First-principles data

compound	space group	functional	remark	direct optical absorption onset E$_{onset}$ at 1 μm⁻¹ [eV]	calculated absorption threshold measured from the band-gap energy [eV]	direct optical absorption onset E$_{onset}$ at 10 μm⁻¹ [eV]	direct contribution to the absorption coefficient at 589 nm [per μm]	ideal PCE at 0.5 μm absorber thickness (direct transitions only) [%]
C$_{30}$H$_{20}$Co$_2$N$_6$O$_8$	P$\bar{1}$	r2SCAN+rVV10 shifted to the HSE06 gap	-	3.25	0.01	3.41	0.00	1.7
CsH$_2$SI	Pmma	r2SCAN+rVV10 shifted to the HSE06 gap	-	4.88	0.16	5.51	0.00	0.0
RbCa$_2$GaO$_4$	Cmcm	r2SCAN shifted to the HSE06 gap	-	4.76	0.25	5.85	0.00	0.0
KNa2ZnF5	Immm	r2SCAN shifted to the HSE06 gap	-	8.14	1.28	8.59	0.00	0.0
C$_2$H$_5$IN$_6$PbS	P2$_1$/c	r2SCAN shifted to the HSE06 gap with spin–orbit coupling	-	3.52	0.04	3.66	0.00	1.1
NiH$_2$P$_2$O$_6$·6H$_2$O	P2$_1$/c	r2SCAN+U+rVV10 shifted to the HSE06 gap	-	7.37	0.93	7.64	0.00	0.0
BaBe$_2$Si$_2$O$_7$	Pnma	r2SCAN shifted to the HSE06 gap	-	8.22	0.62	8.57	0.00	0.0
K$_2$HgF$_4$	Fdd2	r2SCAN shifted to the HSE06 gap	-	4.96	0.60	5.53	0.00	0.0
CaV$_2$(PO$_4$)$_2$	C2/c	r2SCAN+U shifted to the HSE06 gap	-	3.74	0.74	6.08	0.00	0.4
C$_{12}$H$_{10}$N$_4$	P2$_1$/c	r2SCAN+rVV10 shifted to the HSE06 gap	-	3.54	0.13	3.78	0.00	1.0
FrAuH$_3$	I4/mmm	r2SCAN shifted to the HSE06 gap	-	4.00	0.23	4.02	0.00	0.0
Na3In3TcO8	R-3m	r2SCAN shifted to the HSE06 gap	-	3.32	0.39	4.92	0.00	2.2
La4Ti3O12	P-1	r2SCAN shifted to the HSE06 gap	-	5.01	0.15	5.28	0.00	0.0
CeNdH$_2$Br$_4$	P$\bar{6}$m2	r2SCAN+rVV10 shifted to the HSE06 gap	4f levels left out	4.09	0.03	6.78	0.00	0.0
NaLiGe4O9	Pca21	r2SCAN shifted to the HSE06 gap	-	5.20	0.40	6.11	0.00	0.0
CsGdSeS	P$\bar{6}$m2	r2SCAN+rVV10 shifted to the HSE06 gap	-	3.28	0.49	3.47	0.00	3.2